{"compound": "ScHfPd2", "space_group": "Fm-3m", "method": "DFT (r2SCAN)", "convex hull distance ΔE_hull [meV/atom]": 51, "energy of cohesion [eV/atom]": 5.39, "density of states at the Fermi level [per eV per atom]": 0.84, "Sommerfeld parameter γ from the bare DOS at E_F [mJ/(mol K²)]": 7.92, "density [g/cm^3]": 10.05, "formation enthalpy with spin-orbit coupling [eV/atom]": -0.746}